Q: What does HSE06+SOC give for mobile electrons in Cd2TeSe (I-42d, No. 122)?
A: The Seebeck coefficient at 600 K and a carrier concentration of 1e+18 cm⁻³ is -298 μV K⁻¹ and the Seebeck coefficient at 600 K and a carrier concentration of 1e+19 cm⁻³ is -128 μV K⁻¹.

Task: estimate the r²SCAN result for SrGa2(P2O7)2 (P-1, No. 2) (absolute temperature 300 K).
Answer: 50% thermal conductivity accumulation frequency 76 1/cm and 90% thermal conductivity accumulation frequency 230 1/cm

Q: What does r²SCAN+SOC give for free holes in InGa3O6 (P-1, No. 2) (remark: The holes are so heavy that they may hop rather than move in bands, which the calculation assumes)?
A: The Seebeck coefficient at 900 K and a carrier concentration of 1e+18 cm⁻³ is 862 μV K⁻¹, the Seebeck coefficient at 900 K and a carrier concentration of 1e+19 cm⁻³ is 664 μV K⁻¹, the Seebeck coefficient at 900 K and a carrier concentration of 1e+20 cm⁻³ is 465 μV K⁻¹ and the Seebeck coefficient at 900 K and a carrier concentration of 1e+21 cm⁻³ is 266 μV K⁻¹.

Task: estimate the r²SCAN result for ZrTiSb (I4/mmm, No. 139).
Answer: g(EF) 0.43 per eV per atom